Bi<sub>2</sub>CdSr<sub>2</sub> (No. 36); r²SCAN+rVV10; density ρ: 6.72 g cm⁻³; energy relative to competing phases: -10 meV/atom; energy of cohesion: 2.95 eV per atom
Bi<sub>2</sub>SrZn (No. 139); PBEsol + SOC; superconducting gap Δ: 0.018 meV; London length λ<sub>L</sub>: 130 nm; superconducting coherence length: 2900 nm; electronic heat capacity coefficient renormalised by electron-phonon coupling: 3.5 mJ/(K² mol of formula units); N_↑(E<sub>F</sub>) + N_↓(E<sub>F</sub>): 0.26 per eV per atom; plasma frequency ω<sub>p</sub>: 1.7 eV